First-principles data

With PET-OMAD, quasi-harmonic to first order, at constant pressure (on a structure that the potential relaxed and DFT didn't), we obtain for cubic Re1 Ti2 W1 (Fm$\bar{3}$m) a constant-pressure heat capacity at 300 K from a machine-learning potential of 94.0 J/(mol K).